Computed values

1. Sc2Ti2GeSi in P4mm, neutral Ti vacancy, Ti-rich: r2SCAN E_f 2.4 eV
2. Ta3Al in No. 63: r2SCAN unscreened plasma energy of the conduction electrons 2.90 eV, minimum unscreened plasma energy over polarizations 2.62 eV, lowest plasmon excitation energy 20.80 eV, solar absorptance of an opaque sample 41 %, light transmittance τv of a 10 nm layer 19 %, width of the hyperbolic frequency range 0.00 eV
3. FeAsO in P21/c: r2SCAN plasma energy ħω_p 1.66 eV, r.m.s. Fermi speed 2.68 ×10⁵ m/s, bulk resistivity × electron mean free path 49.7 ×10⁻¹⁶ Ω m², plasma frequency along the direction where it is lowest 1.06 eV, maximum Drude plasma frequency 1.92 eV, figure of merit ρλ along the optimal transport axis 38.4 ×10⁻¹⁶ Ω m²
4. Ca2Mg3Pd2 in C2/m, +2% biaxial strain in the (001) plane, other dimensions held: HSE06 density of states within about 0.2 eV of the Fermi energy 0.413 states/eV per atom, E_strain 5.571 meV/atom, average in-plane stress (tensile positive) 1.865 GPa
5. Ag2CuPS4 in I-42m: MACE-MPA-0 (machine-learned potential) elastic tensor component C44 16.37 GPa, Poisson's ratio νH in the Hill approximation 0.368, polycrystalline longitudinal elastic wave velocity vl 4.178 km/s, transverse acoustic velocity vT in polycrystalline form 1.908 km/s, ΘD (elastic) 233.9 K
6. Ba2MgIn3 in Cm: SevenNet-l3i5 (machine-learned potential) lowest zone-center optical phonon frequency (negative if imaginary) 45.74 cm^-1
7. Mg3ZnCd2S4Se2 in No. 1: r2SCAN lowest photon energy hν with α ≥ 10 μm⁻¹ 3.927 eV, reflectance R at λ = 589 nm 16.41 %, n(589 nm) 2.362, imaginary part of the refractive index at 589 nm 0.000, n(193 nm) 2.377, imaginary part of the refractive index at 193 nm 1.447
8. LaScO3–K0.5Ag0.5Ta0.25Nb0.75O3 heterointerface grown on K0.5Ag0.5Ta0.25Nb0.75O3(001): a dielectric-dependent hybrid+SOC Ev(first layer) - Ev(second layer) -0.365 eV, calculated Eg(first layer) 6.209 eV, calculated Eg(second layer) 2.798 eV